First-principles data

[PBE] Pd2In3 [No. 164]: volume of the unit cell (Z = 1) = 103.6 Å³, volume per atom = 20.72 Å³
[r2SCAN] Sr2AuSb [No. 225]: volume of the unit cell = 490.7 Å³, number of atoms in the cell = 16